Computed values

PET-OMAD-S (machine-learned potential) run on orthorhombic Nb-Ru-Rh-Pt compound NbRuRhPt (No. 47) finished: volume of the conventional unit cell = 58.10 Å³, number of formula units Z = 1
r²SCAN+D3(BJ) run on SrTiSi2O7 (Cmcm) finished: volume of the unit cell (Z = 4) = 541.6 Å³, volume per atom = 12.31 Å³
DFT (r2SCAN) run on GdScAl2 (Fm-3m) finished: unit-cell volume (Z = 4) = 343.2 Å³, volume per atom = 21.45 Å³
SevenNet-0 (machine-learned potential) run on TaNbCrN3 (Imm2) finished: conventional cell volume (12 atoms) = 123.9 Å³, volume per atom = 10.32 Å³